Calculated properties

| crystal | symmetry | method | result |
|---|---|---|---|
| MgRuPdSn | F-43m | r²SCAN | energy above the convex hull 38 meV atom⁻¹; cohesion energy 4.24 eV/atom; total density of states (TDOS) at E_F 0.41 per eV per atom; band value of the electronic specific heat coefficient 3.84 mJ/(mol K²); density ρ 9.13 g/cm³; energy of formation including the spin-orbit interaction -0.394 eV/atom |
| Sc2Pt5Ga | Pbam | r²SCAN | energy above the convex hull 5 meV atom⁻¹; cohesion energy 6.02 eV/atom; total density of states (TDOS) at E_F 0.51 per eV per atom; band value of the electronic specific heat coefficient 9.68 mJ/(mol K²); density ρ 14.89 g/cm³; energy of formation including the spin-orbit interaction -1.078 eV/atom |
| BaSrNiO4 | I4mm | r²SCAN+U | energy above the convex hull 96 meV atom⁻¹; total density of states (TDOS) at E_F 0.59 per eV per atom; band value of the electronic specific heat coefficient 9.66 mJ/(mol K²); density ρ 5.94 g/cm³ |
| Nb4Pt | C2/m | r²SCAN | energy above the convex hull 127 meV atom⁻¹; cohesion energy 6.54 eV/atom; total density of states (TDOS) at E_F 0.76 per eV per atom; band value of the electronic specific heat coefficient 9.00 mJ/(mol K²); density ρ 10.92 g/cm³; energy of formation including the spin-orbit interaction -0.261 eV/atom |
| TaCuGe2 | P4/nmm | r²SCAN | energy above the convex hull 25 meV atom⁻¹; cohesion energy 5.06 eV/atom; total density of states (TDOS) at E_F 0.24 per eV per atom; band value of the electronic specific heat coefficient 2.24 mJ/(mol K²); density ρ 10.74 g/cm³; energy of formation including the spin-orbit interaction -0.154 eV/atom |
| ZnSc4Se3 | Cmmm | r²SCAN | energy above the convex hull 45 meV atom⁻¹; cohesion energy 4.58 eV/atom; total density of states (TDOS) at E_F 0.33 per eV per atom; band value of the electronic specific heat coefficient 6.16 mJ/(mol K²); density ρ 4.90 g/cm³ |
| AuSnAs2 | C2/m | r²SCAN | energy above the convex hull 11 meV atom⁻¹; cohesion energy 3.17 eV/atom; total density of states (TDOS) at E_F 0.28 per eV per atom; band value of the electronic specific heat coefficient 2.68 mJ/(mol K²); density ρ 8.57 g/cm³; energy of formation including the spin-orbit interaction -0.068 eV/atom |
| ScHfRh | P4/nmm | r²SCAN | energy above the convex hull 61 meV atom⁻¹; cohesion energy 5.93 eV/atom; total density of states (TDOS) at E_F 0.60 per eV per atom; band value of the electronic specific heat coefficient 4.20 mJ/(mol K²); density ρ 9.56 g/cm³; energy of formation including the spin-orbit interaction -0.657 eV/atom |
| V7Ni6 | R-3m | r²SCAN | energy above the convex hull 27 meV atom⁻¹; cohesion energy 4.84 eV/atom; total density of states (TDOS) at E_F 0.90 per eV per atom; band value of the electronic specific heat coefficient 27.7 mJ/(mol K²); density ρ 7.48 g/cm³ |
| La2Ir4GeAs3 | P-4m2 | r²SCAN | energy above the convex hull 29 meV atom⁻¹; cohesion energy 5.76 eV/atom; total density of states (TDOS) at E_F 0.52 per eV per atom; band value of the electronic specific heat coefficient 12.3 mJ/(mol K²); density ρ 11.99 g/cm³; energy of formation including the spin-orbit interaction -0.861 eV/atom |
| Ba6Ni2In | Immm | r²SCAN | energy above the convex hull 84 meV atom⁻¹; cohesion energy 2.74 eV/atom; total density of states (TDOS) at E_F 0.83 per eV per atom; band value of the electronic specific heat coefficient 17.73 mJ/(mol K²); density ρ 4.79 g/cm³ |
| Y3SbS | Pnma | r²SCAN+rVV10 | energy above the convex hull 30 meV atom⁻¹; cohesion energy 5.28 eV/atom; total density of states (TDOS) at E_F 0.41 per eV per atom; band value of the electronic specific heat coefficient 4.80 mJ/(mol K²); density ρ 5.52 g/cm³; energy of formation including the spin-orbit interaction -1.499 eV/atom |
| TlCuHg2F8 | P-1 | r²SCAN+U | energy above the convex hull 62 meV atom⁻¹; total density of states (TDOS) at E_F 0.05 per eV per atom; band value of the electronic specific heat coefficient 1.4 mJ/(mol K²); density ρ 8.06 g/cm³; energy of formation including the spin-orbit interaction -1.707 eV/atom |
| Co2Ni3Rh2 | C2/m | r²SCAN | energy above the convex hull 45 meV atom⁻¹; cohesion energy 4.87 eV/atom; total density of states (TDOS) at E_F 1.00 per eV per atom; band value of the electronic specific heat coefficient 16.45 mJ/(mol K²); density ρ 10.08 g/cm³ |
| Ti5Rh | P4/mmm | r²SCAN | energy above the convex hull 50 meV atom⁻¹; cohesion energy 5.09 eV/atom; total density of states (TDOS) at E_F 0.78 per eV per atom; band value of the electronic specific heat coefficient 10.98 mJ/(mol K²); density ρ 5.77 g/cm³ |
| YNiP | P-6m2 | r²SCAN | energy above the convex hull 0.0 meV atom⁻¹; cohesion energy 5.39 eV/atom; total density of states (TDOS) at E_F 0.51 per eV per atom; band value of the electronic specific heat coefficient 3.63 mJ/(mol K²); density ρ 5.87 g/cm³ |
| LaRh2SbP | P4/nmm | r²SCAN | energy above the convex hull 0.0 meV atom⁻¹; cohesion energy 5.28 eV/atom; total density of states (TDOS) at E_F 0.44 per eV per atom; band value of the electronic specific heat coefficient 5.20 mJ/(mol K²); density ρ 8.51 g/cm³; energy of formation including the spin-orbit interaction -1.127 eV/atom |
| RhPdP | Pnma | r²SCAN | energy above the convex hull 0.0 meV atom⁻¹; cohesion energy 5.01 eV/atom; total density of states (TDOS) at E_F 0.18 per eV per atom; band value of the electronic specific heat coefficient 1.29 mJ/(mol K²); density ρ 9.65 g/cm³ |
| BaCu4Ga4 | I4/m | r²SCAN | energy above the convex hull 79 meV atom⁻¹; cohesion energy 3.43 eV/atom; total density of states (TDOS) at E_F 0.17 per eV per atom; band value of the electronic specific heat coefficient 3.60 mJ/(mol K²); density ρ 6.83 g/cm³ |
| MnRh4Sn2 | R-3m | r²SCAN | energy above the convex hull 71 meV atom⁻¹; cohesion energy 4.93 eV/atom; total density of states (TDOS) at E_F 0.35 per eV per atom; band value of the electronic specific heat coefficient 5.88 mJ/(mol K²); density ρ 10.06 g/cm³; energy of formation including the spin-orbit interaction -0.425 eV/atom |
| TaFeCoIn | F-43m | r²SCAN | energy above the convex hull 94 meV atom⁻¹; cohesion energy 4.98 eV/atom; total density of states (TDOS) at E_F 0.35 per eV per atom; band value of the electronic specific heat coefficient 3.32 mJ/(mol K²); density ρ 11.66 g/cm³; energy of formation including the spin-orbit interaction -0.042 eV/atom |
| Ba2Ag3Sn6 | P-62m | r²SCAN | energy above the convex hull 99 meV atom⁻¹; cohesion energy 3.23 eV/atom; total density of states (TDOS) at E_F 0.37 per eV per atom; band value of the electronic specific heat coefficient 9.7 mJ/(mol K²); density ρ 6.96 g/cm³; energy of formation including the spin-orbit interaction -0.303 eV/atom |
| TaNiRh | P63/mmc | r²SCAN | energy above the convex hull 41 meV atom⁻¹; cohesion energy 6.45 eV/atom; total density of states (TDOS) at E_F 0.30 per eV per atom; band value of the electronic specific heat coefficient 2.16 mJ/(mol K²); density ρ 13.73 g/cm³; energy of formation including the spin-orbit interaction -0.445 eV/atom |
| Ti3Co2Ga | P4/mmm | r²SCAN | energy above the convex hull 39 meV atom⁻¹; cohesion energy 4.81 eV/atom; total density of states (TDOS) at E_F 0.57 per eV per atom; band value of the electronic specific heat coefficient 8.10 mJ/(mol K²); density ρ 6.49 g/cm³ |